First-principles data

1. TaRhPdAg (space group Pmmm, no. 47): DFT-PBEsol conventional cell volume (4 atoms) 61.09 Å³
2. Zn24Ga24AsO24N23 (space group Cm, no. 8): DFT (r2SCAN) conventional cell volume (192 atoms) 2277 Å³
3. ThSi (space group Pnma): BLYP conventional cell volume (Z = 4) 207.6 Å³
4. GaAlNAs (space group Pmm2, no. 25): DFT (LDA) conventional cell volume (Z = 1) 62.63 Å³
5. CaLaFe4Si4 (space group P4/mmm): hybrid DFT (HSE06) conventional cell volume (10 atoms) 156.5 Å³, volume per atom 15.65 Å³
6. Sr2YF7 (space group Cm, no. 8): DFT (r2SCAN) conventional cell volume 1389 Å³, number of atoms in the cell 100
7. MnCo2Ni (space group P4/mmm): BEEF-vdW (remark: doubtful) conventional cell volume 46.14 Å³, number of atoms in the cell 4, volume per atom 11.53 Å³
8. W2MoSi6 (space group C222, no. 21): DFT (r2SCAN) conventional cell volume 241.0 Å³, number of atoms in the cell 18, volume per atom 13.39 Å³
9. CrAg2Au8 (space group P-1, no. 2): DFT (r2SCAN) conventional cell volume (11 atoms) 190.3 Å³
10. LiTePSe (space group R3m): DFT-PBEsol conventional cell volume (hexagonal axes, Z = 3) 308.1 Å³, volume per atom 25.67 Å³
11. SrCaTi2O6 (space group I-42m): DFT-PBE conventional cell volume 236.2 Å³, number of formula units Z 2, volume per atom 11.81 Å³
12. LiTi2N3 (space group Cmcm, no. 63): DFT (r2SCAN) conventional cell volume 266.9 Å³, number of atoms in the cell 24
13. cubic SrTiO3 (space group Pm-3m, no. 221): optB88-vdW conventional cell volume 60.70 Å³, number of atoms in the cell 5
14. MnHfTiO6 (space group P42nm, no. 102): r²SCAN+U conventional cell volume (Z = 2) 193.3 Å³, volume per atom 10.74 Å³
15. YMg2 (space group Fd-3m, no. 227): DFT-PBEsol conventional cell volume 607.5 Å³, number of formula units Z 8
16. Na3In3USe8 (space group R-3m): r²SCAN+rVV10 conventional cell volume (hexagonal axes) 1148 Å³, number of formula units Z 3, volume per atom 25.50 Å³
17. NaKCl2 (space group Cmcm, no. 63): PET-MAD-S 1.6 (machine-learned potential) conventional cell volume 457.2 Å³, number of formula units Z 4, volume per atom 28.58 Å³
18. Pb2ZnSnSe4 (space group R-3m): DFT (r2SCAN) conventional cell volume (hexagonal axes, Z = 3) 624.9 Å³, volume per atom 26.04 Å³
19. Cd6Se4TeS (space group C222, no. 21): SevenNet-l3i5 (machine-learned potential) conventional cell volume (24 atoms) 725.3 Å³
20. Ca2PtPdPb4 (space group Amm2, no. 38): PET-MAD-S 1.6 (machine-learned potential) (remark: doubtful: it relaxed to a cell whose proportions differ from the given one's by over 8%) conventional cell volume (Z = 2) 405.6 Å³
21. NaCrS2 (space group Fd-3m, no. 227): DFT (r2SCAN) conventional cell volume (Z = 16) 1123 Å³, volume per atom 17.54 Å³
22. Zr6C2O (space group P42/mnm, no. 136): CHGNet 0.3.0 (machine-learned potential) conventional cell volume 303.9 Å³, number of atoms in the cell 18
23. MgInSi (space group Pnma, no. 62): DFT (r2SCAN) conventional cell volume 254.3 Å³, number of atoms in the cell 12, volume per atom 21.19 Å³
24. Ag2PbGeCl6 (space group R3, no. 146): DFT (r2SCAN) conventional cell volume (hexagonal axes) 832.9 Å³, number of formula units Z 3